Calculated properties

PBE predicts that δ-yttrium dihydride (space group No. 225) has a unit cell volume (Z = 4) of 141.1 Å³ and a volume per atom of 11.76 Å³.
r²SCAN+U gives AgCuPO4 (space group No. 82) a volume of the conventional unit cell (14 atoms) of 181.2 Å³ and a volume per atom of 12.94 Å³.
PBEsol gives IrPt (space group No. 123) a volume of the conventional unit cell (2 atoms) of 29.08 Å³ and a volume per atom of 14.54 Å³.
MACE-MPA-0 (machine-learned potential) gives BaFeCoAs2 (space group No. 119) a cell volume V of 197.7 Å³ and a number of atoms in the cell of 10.
r2SCAN predicts that BaMg2Au2Sn2 (space group No. 166) has a conventional cell volume (hexagonal axes) of 527.1 Å³ and a number of atoms in the cell of 21.
rev-vdW-DF2 gives SnPtS4 (space group No. 164) a conventional cell volume (6 atoms) of 124.6 Å³.
r²SCAN+rVV10 predicts that EuSiF6 (space group No. 148) has a unit cell volume (hexagonal axes) of 309.6 Å³ and a number of atoms in the cell of 24.
PBE gives PtCuAl4 (space group No. 97) a unit cell volume of 187.9 Å³ and a number of atoms in the cell of 12.